First-principles data

When K3Na2SnP3 (space group Cmce) is calculated with r²SCAN+rVV10, the elastic constant (C11) is 50.1 GPa, the elastic constant (C12) is 10.9 GPa, the elastic constant (C13) is 16.8 GPa, the elastic constant (C22) is 46.8 GPa, the elastic constant (C23) is 17.8 GPa and the elastic constant (C33) is 45.9 GPa. When Pu2CuRbSe4 (space group Cmcm) is calculated with HSE, the computed least direct gap is 1.39 eV.